Calculated properties

* RhCo7 (Fm-3m): GGA-PBEsol cell parameter a 7.044 Å, calculated density 9.796 g/cm3, ⟨d_NN⟩ 2.490 Å, shortest center-to-vertex distance in the Rh coordination polyhedron 2.490 Å, distance from rhodium to the furthest atom in its first coordination sphere 2.490 Å